Computed values

Cd2AuPuO6 (C2/m) by r²SCAN+U -> calculated bandgap 1.49 eV
H$_{4}$SeY$_{2}$ (R$\bar{3}$m, #166) by MGGAC -> calculated bandgap 1.99 eV
Cr$_{2}$O$_{8}$Pt (P$\bar{3}$, #147) by DFT-HSE06 -> calculated bandgap 2.57 eV
AgAlCs$_{2}$Sb$_{2}$ (Ibam, #72) by DFT-HSE06 -> calculated bandgap 0.67 eV
AgNp$_{3}$O$_{12}$Tl$_{4}$ (Im$\bar{3}$m, #229) by DFT-HSE06 -> calculated bandgap 0.00 eV
Al$_{3}$CuNiPdY$_{3}$ (P$\bar{6}$, #174) by DFT-HSE06 -> calculated bandgap 0.00 eV
C$_{2}$MoTa$_{2}$V (Pm, #6) by DFT-PBEsol -> calculated bandgap 0.00 eV
CaMg$_{2}$P$_{2}$ (I4/mmm, #139) by DFT-HSE06 -> calculated bandgap 1.02 eV